DFT results

We ran r²SCAN+SOC on MnIr5 in #38 and found that its orbital moment μ_L of Mn for spins parallel to the a axis is 0.088 μB.
We ran r²SCAN with HSE06 band edges on the point defect As(Se) in Cu3POSe3 in #8 (site 2a at 1.0 0 0.36) and found that its (0/−) acceptor level above the valence band is 0.06 eV and its (0/−) acceptor level below the conduction band is 1.21 eV.
We ran r²SCAN+SOC on TaMn2Co3 in Cmmm and found that its spin magnetisation is 1.53 T.
We ran MACE-MPA-0 (machine-learned potential) on SnSi3GeO9 in #5 and found that its enthalpy of formation is -2.44 eV/atom.
We ran TM on Pd4AuIn in C2/m (at 6 GPa) and found that its electronic DOS in a window of about ±0.2 eV centered on the Fermi energy is 0.450 states/eV per atom.
When the point defect P(i) in EuNiIn5 in #123 is calculated with r2SCAN, the effective volume of one added phosphorus atom is 22.6 Å³ and the Δμ_tot of the cell upon incorporation of a single P atom is 0.00 μB.
When Cl on O's site in post-perovskite MgGeO3 in Cmcm (site 8f at 0 0.37 0.56) is calculated with r²SCAN with HSE06 band edges (remark: further charges may be stable), the unpaired electron number in the q = +1 state is 0.00 and the unpaired electron number in the q = 0 state is 1.
We ran r²SCAN+U on FeOF in P42/m and found that its bulk elastic modulus is 147 GPa.
When BaCu2GeS4 in #23 is calculated with r2SCAN, the energy above hull (E_hull) is 38 meV/atom, the cohesive energy (E_coh) is 4.12 eV/atom and the density is 4.20 g/cc. In experiments on BaCu2GeS4 (trigonal), the density is 4.43 g/cm³ (from lattice parameters, X-ray).
We ran r²SCAN+rVV10 with HSE06 band edges on cubic ThN (100) on a cubic Mg3NF3 (100) substrate (remark: this method failed a lab check: a barrier's change between two metals on one substrate) and found that its Schottky barrier to the conduction band is 1.84 eV and its Schottky barrier to the valence band is 3.65 eV.
We ran r²SCAN+rVV10 on Li2YBiTe4 in #10 and found that its electron effective mass along b is 0.27 mₑ, its m_e* (8° from c*) is 0.29 mₑ and its m_e* (8° from [100]) is 0.46 mₑ.
When ZnCoGeO4 in #91 is calculated with r²SCAN+U, the Zn 3d PDOS per atom integrated over occupied states is 9.9, the centroid of the occupied Zn 3d PDOS (E_VBM = 0) is -4.57 eV, the Co 3d PDOS per atom integrated over occupied states is 7.2, the centroid of the occupied Co 3d PDOS (E_VBM = 0) is -2.63 eV, the Ge 4s PDOS per atom integrated over occupied states is 0.6 and the centroid of the occupied Ge 4s PDOS (E_VBM = 0) is -8.28 eV.